1. InSe (C2/m): rVV10 (remark: doubtful: it relaxed to a cell whose proportions differ from the given one's by over 8%) computed lowest direct bandgap 0.934 eV [observed: InSe (rhombohedral, R3m): smallest direct gap = 1.35 eV]